With r2SCAN+U, we obtain for rhombohedral Y3VO6 in R-3 (evaluated at temperature T = 300 K) a frequency below which heat is carried (50%) of 71 cm-1 and a frequency below which heat is carried (90%) of 191 cm-1.
With r2SCAN+rVV10, we obtain for monoclinic Ho(OH)2Cl in P2_1/m (evaluated at temperature T = 300 K) a frequency below which heat is carried (50%) of 54 cm-1 and a frequency below which heat is carried (90%) of 158 cm-1.
With r2SCAN, we obtain for hexagonal yttrium scandate in P6_3cm (evaluated at temperature T = 600 K) a frequency below which heat is carried (50%) of 68 cm-1 and a frequency below which heat is carried (90%) of 201 cm-1.
With r2SCAN+rVV10, we obtain for A7 phosphorus in R-3m (evaluated at temperature T = 300 K) a frequency below which heat is carried (50%) of 145 cm-1 and a frequency below which heat is carried (90%) of 244 cm-1.
Calculations on monoclinic MnTe2S6 in C2/m (evaluated at temperature T = 600 K) with r2SCAN+rVV10 yield a frequency below which heat is carried (50%) of 48 cm-1 and a frequency below which heat is carried (90%) of 124 cm-1.
Calculations on tolbachite (CuCl2) in C2/m (at 300 K) with r2SCAN+rVV10 yield a frequency below which heat is carried (50%) of 60 cm-1 and a frequency below which heat is carried (90%) of 145 cm-1.
Calculations on monoclinic Ba4O3F2 in C2/m (evaluated at temperature T = 300 K) with r2SCAN yield a frequency below which heat is carried (50%) of 40 cm-1 and a frequency below which heat is carried (90%) of 129 cm-1.
With r2SCAN, we obtain for SrTm2O4 in Pnma (at 600 K) a frequency below which heat is carried (50%) of 62 cm-1 and a frequency below which heat is carried (90%) of 152 cm-1.